DFT results

HSE03 gives Ga4NP2As [Pmm2] a cell volume (8 atoms) of 147.0 Å³ and a volume per atom of 18.37 Å³.

GFN1-xTB (tight binding) predicts that ZrTi3S8 [P-4m2] (remark: doubtful: it relaxed to a cell whose proportions differ from the given one's by over 8%) has a cell volume of 251.3 Å³ and a number of formula units Z of 1.

r2SCAN+rVV10 predicts that Na3CeZr2Te6 [C2/m] has a cell volume (Z = 2) of 713.5 Å³.

SevenNet-l3i5 (machine-learned potential) gives corundum-type Mg4Ta2O9 a cell volume (Z = 2) of 333.9 Å³.

EAM (force field) predicts that CoAg [P4/nmm] has a cell volume of 56.90 Å³, a number of atoms in the cell of 4 and a volume per atom of 14.22 Å³.

PET-OMat-S (machine-learned potential) gives La3FeC3 [Cmcm] a cell volume (Z = 4) of 518.0 Å³.

EAM (force field) predicts that Pd8Ni3Pt [P1] has a cell volume of 167.8 Å³ and a number of atoms in the cell of 12.

r2SCAN gives Cu6TaNbS8 [P-4m2] a cell volume of 330.7 Å³, a number of formula units Z of 1 and a volume per atom of 20.67 Å³.